| compound | space group | system | functional | remark | E$_{vac}$ − E$_{VBM}$ [eV] |
|---|---|---|---|---|---|
| MoSb2O6 | P-1 | (1-10) surface | r²SCAN | - | 6.52 |
| ScVO4 | Cmcm | (010) surface, ending in half a plane of Sc over 2 O, from the bulk band edges | r²SCAN | - | 8.88 |
| Cu$_{2}$MgSiS$_{4}$(103) surface | I$\bar{4}$2m | terminated by Cu over S, from the bulk band edges | HSE | - | 6.03 |
| Ca2MgO3 | P-3m1 | (10-12) surface, ending in Ca2MgO3 over Ca2MgO3, from the bulk band edges | r²SCAN | - | 4.51 |
| FePSe(100) surface | P2$_{1}$/c | terminated by Se over Fe, from the bulk band edges | r²SCAN | - | 5.21 |
| ZnMoTeO$_{6}$(001) surface | P2$_{1}$2$_{1}$2 | terminated by 2 O over Mo, from the bulk band edges | HSE | - | 8.73 |
| Ba$_{4}$Bi$_{2}$O$_{9}$(10$\bar{2}$) surface | P$\bar{1}$ | terminated by O over Ba$_{2}$Bi$_{4}$O$_{8}$, from the bulk band edges | HSE | - | 5.68 |
| Sr$_{2}$ScGaTe$_{5}$(010) surface | Cmc2$_{1}$ | terminated by ScTe over Te, from the bulk band edges | HSE | - | 5.41 |
| yttrium indate(21$\bar{3}$0) surface | P6$_{3}$cm | terminated by a half layer of O over 0.5 In (out of YInO), a half layer of O, YIn$_{0.5}$O$_{2}$ (out of YInO$_{3}$) and YInO$_{3}$, from the bulk band edges | r²SCAN | - | 5.91 |
| CuGaSiSe$_{4}$(100) surface | I$\bar{4}$ | terminated by a half layer of Se over CuGaSi, from the bulk band edges | HSE | - | 6.63 |
| BaLa$_{2}$ZnS$_{5}$(102) surface | I4/mcm | terminated by La over S, from the bulk band edges | HSE | - | 5.43 |
| Ta$_{4}$Rh$_{5}$Sb$_{5}$(312) surface | I$\bar{4}$ | terminated by Sb (out of RhSb) over Ta$_{2}$Rh$_{3}$Sb (out of Ta$_{4}$Rh$_{4}$Sb$_{4}$) and RhSb, from the bulk band edges | HSE | - | 4.89 |
| Y$_{3}$PSb$_{2}$(100) surface | I4/mmm | 4.2 Å film | HLE17 | - | 5.04 |
| Cu$_{2}$ZnSiSe$_{3}$S(110) surface | Cm | terminated by a half layer of Zn over Se, from the bulk band edges | r²SCAN | - | 4.98 |
| Ca4PtO6 | R-3c | (01-12) surface, ending in half a plane of Ca over O, O, Ca and PtO, from the bulk band edges | HSE | - | 3.11 |
| La$_{3}$PAs$_{2}$(001) surface | Immm | 12.9 Å film | HSE | doubtful: this k-mesh is coarse for a metal | 3.62 |
| Ba$_{3}$ScBi$_{3}$(100) surface | P2$_{1}$/c | terminated by BaBi over Ba, from the bulk band edges | r2SCAN+rVV10 | - | 3.75 |
| disodium tin hexahydroxide(0001) surface | R$\bar{3}$ | terminated by 3 H over 3 O, from the bulk band edges | HSE | - | 6.52 |
| TiSi$_{15}$C$_{16}$(11$\bar{2}$0) surface | P3m1 | - | r²SCAN | - | 5.21 |
| VSiO$_{3}$(001) surface | C2/c | 5.0 Å film | HSE | not the ground state | 5.47 |
| Ta$_{2}$WMoO$_{11}$ | R3m | sheet, 2 layers | TPSS | doubtful | 8.96 |
| TiSiO4 | P21/c | (010) surface, 8.8 Å film | GGA-PBEsol | - | 7.73 |
| RbGd$_{2}$CuS$_{4}$(001) surface | Cmcm | terminated by RbCuS over S, from the bulk band edges | HSE | - | 4.68 |
| dibismuth trisulfate(20$\bar{1}$) surface | C2/c | terminated by O over O and 2 O, from the bulk band edges | HSE | - | 9.29 |
| YBiGaAlO$_{6}$(001) surface | P2$_{1}$ | - | r²SCAN | - | 5.99 |
| Ca$_{3}$Cu$_{2}$Zn$_{2}$As$_{4}$(10$\bar{1}$1) surface | P$\bar{3}$m1 | terminated by Ca (out of CaAs) over Cu, As (out of CaAs) and As, from the bulk band edges | r²SCAN | - | 2.36 |
| HfGeO4 | I41/a | (101) surface, ending in O over Ge, from the bulk band edges | HSE | - | 9.08 |
| aragonite-type lanthanum orthoborate(001) surface | - | terminated by O over La, from the bulk band edges | HSE | - | 6.11 |
| SnSeTe | - | sheet, +2% biaxial strain in its plane | SCAN | - | 5.81 |
| AgCd$_{2}$InS$_{4}$(001) surface | Cm | terminated by Ag over S, from the bulk band edges | r2SCAN+rVV10 | - | 4.38 |
| triclinic nickel(II) metavanadate(010) surface | - | - | r2SCAN+U | - | 7.80 |
| Mg2SnSiP4 | I-4 | (100) surface, 14.5 Å film | vdW-DF-cx | - | 4.99 |